{"compound": "ordered Rb0.5K0.5FeCl4", "space_group": "C2/m, no. 12", "method": "r2SCAN+U+rVV10", "mean Bader atomic volume of rubidium [Å^3]": 28.9, "mean Bader atomic volume of potassium [Å^3]": 22.3, "mean Bader atomic volume of iron [Å^3]": 11.1, "mean Bader atomic volume of chlorine [Å^3]": 34.1}
{"compound": "WK2CsF6", "space_group": "P21/c, no. 14", "method": "r2SCAN+U", "magnitude of the W spin magnetic moment with spin-orbit coupling [μB]": 1.48, "net μ_spin (SOC) [μB per formula unit]": 2.96}
{"compound": "a-Si0.61Sr0.39O1.61", "method": "r2SCAN+rVV10", "remark": "a learned potential made the glass", "density ρ [g/cc]": 3.363, "Young's modulus E [GPa]": 63.954, "avg. CN of cations": 5.152, "average bond length [Å]": 2.139, "ΔE_form [eV per atom]": -3.153}
{"compound": "SnCr2ZnO6", "space_group": "R3, no. 146", "method": "r2SCAN+U", "energy above the hull (EAH) [meV/atom]": 104, "density ρ [g/cc]": 6.08, "formation energy per atom including spin-orbit coupling [eV per atom]": -2.066}
{"compound": "MgScZnGa", "space_group": "Pmmm", "method": "PET-OMat-S (machine-learned potential)", "min. optical phonon freq. at Γ (imag. as negative) [cm^-1]": 86.52}
{"compound": "rhombohedral GaLaO3", "method": "r2SCANh", "high-frequency dielectric constant ε∞": 4.38, "frequency of the lowest-lying optic mode at the zone centre [cm^-1]": 45, "highest zone-centre phonon wavenumber with the longitudinal-optical (LO) correction [cm^-1]": 734}
{"compound": "a-Al0.39B0.22Ca0.2Si0.19O1.495", "method": "r2SCAN+rVV10", "remark": "a learned potential made the glass", "harmonic vibrational heat capacity per unit mass at 500 K [kJ/(kg K)]": 0.997, "harmonic vibrational heat capacity per unit mass at 600 K [kJ/(kg K)]": 1.06}
{"compound": "Fr2ThO3", "space_group": "C2/m", "method": "r2SCAN shifted to the HSE06 gap", "long-wavelength refractive index": 1.95, "high-frequency dielectric constant ε∞": 3.79, "refractive index at 589 nm": 1.99, "birefringence Δn at long wavelengths": 0.038, "birefringence Δn at 589 nm": 0.037, "reciprocal dispersive power": 34}
{"compound": "In3LaBa2", "space_group": "Cmmm, no. 65", "method": "r²SCAN", "PDOS(EF) of barium 5d orbitals per eV per atom of Ba": 0.31, "PDOS(EF) of lanthanum 5d orbitals per eV per atom of La": 0.53, "PDOS(EF) of lanthanum 4f orbitals per eV per atom of La": 0.069, "PDOS(EF) of indium 5s orbitals per eV per atom of In": 0.037, "PDOS(EF) of indium 5p orbitals per eV per atom of In": 0.40}
{"compound": "crystalline Sc3Lu/amorphous HfO2 stack, interfacial oxygen 7 nm⁻²", "method": "r2SCAN with HSE06 band edges", "remark": "a learned potential made the glass; doubtful", "hole barrier height [eV]": 4.647}
{"compound": "ordered Al0.25In0.75Se", "space_group": "Pm-3m, no. 221", "system": "on the lattice of AlIn3Te4", "method": "PBEsol", "calculated VBM–CBM gap [eV]": 0.00}
{"compound": "nalipoite (Li2NaPO4)", "system": "at 600 K", "method": "r²SCAN", "median mean free path of heat-carrying phonons [nm]": 6.9, "median group speed of heat-conducting phonon modes [km s⁻¹]": 3.8, "median phonon lifetime (heat-carrying modes) [ps]": 2.0}
{"compound": "Pt2CaO4", "space_group": "P42/mmc, no. 131", "method": "r²SCAN", "PDOS(EF) of calcium 3d orbitals per eV per atom of Ca": 0.055, "PDOS(EF) of platinum 5d orbitals per eV per atom of Pt": 1.03, "PDOS(EF) of oxygen 2p orbitals per eV per atom of O": 0.55}
{"compound": "hcp Tc", "method": "r²SCAN", "rigidity modulus [GPa]": 131, "elastic modulus [GPa]": 346, "Poisson's ratio": 0.32, "density ρ [g/cc]": 11.4, "bulk modulus −V(∂P/∂V) [GPa]": 319, "A^U": 0.19, "measured": "shear modulus 124 GPa (hcp, polycrystal, 78 K), Young's modulus 322 GPa (hcp), Poisson's ratio 0.31 (hcp), density 11.5 g/cm³ (hexagonal, 293.15 K), bulk modulus 281 GPa"}
{"compound": "GeSb2Te4", "space_group": "R3m, no. 160", "system": "Mg at the Ge position (Mg_Ge), 14.3% Mg", "method": "TASK", "calculated width of the largest electronic gap close to EF [eV]": 0.365, "calculated gap between the highest occupied and lowest unoccupied levels [eV]": 0.365}
{"compound": "GaCuLa2Se5", "space_group": "Cmc21, no. 36", "system": "Si at the Ga position (Si_Ga)", "method": "r2SCAN+rVV10 with HSE06 band edges", "E(+/0) - E_VBM [eV]": 1.39, "E_CBM - E(+/0) [eV]": 0.01}
{"compound": "Ba2PdPaO6", "space_group": "P4/mmm", "method": "r²SCAN", "PDOS(EF) of barium 5d orbitals per eV per atom of Ba": 0.003, "PDOS(EF) of palladium 4d orbitals per eV per atom of Pd": 0.41, "PDOS(EF) of protactinium 6d orbitals per eV per atom of Pa": 0.005, "PDOS(EF) of protactinium 5f orbitals per eV per atom of Pa": 0.022, "PDOS(EF) of oxygen 2p orbitals per eV per atom of O": 0.043}
{"compound": "Ga4YN5", "space_group": "I4/m, no. 87", "method": "r²SCAN", "min. optical phonon freq. at Γ (imag. as negative) [cm^-1]": -266.8, "average high-frequency dielectric constant": 8.146, "isotropically averaged refractive index n(λ → ∞)": 2.854, "optical birefringence (extraordinary minus ordinary)": -0.023}
{"compound": "Ca2La4Ti5O18", "space_group": "R-3m", "method": "r²SCAN", "electron effective mass in the ab plane [m₀]": 1.1}
{"compound": "Cr2NpGe2", "space_group": "Immm, no. 71", "method": "r²SCAN", "density ρ [g/cc]": 8.79}
{"compound": "Au2Ag2Mg", "space_group": "C2/m, no. 12", "method": "r²SCAN", "calculated VBM–CBM gap [eV]": 0.00}
{"compound": "Y3SiSe2", "space_group": "Immm, no. 71", "method": "r²SCAN", "average QTAIM charge of Y [e]": 1.74, "average QTAIM charge of Si [e]": -2.18, "average QTAIM charge of Se [e]": -1.53}
{"compound": "ScLi2NaP2", "space_group": "P-3m1, no. 164", "method": "PBEsol+SOC", "volume per atom [Å³/atom]": 16.4}
{"compound": "Nb(110) (Im-3m)/CaF2(111) (Fm-3m) interface", "method": "r2SCAN+rVV10", "remark": "this method failed a lab check: work of separation", "interface separation energy [J/m²]": 0.540}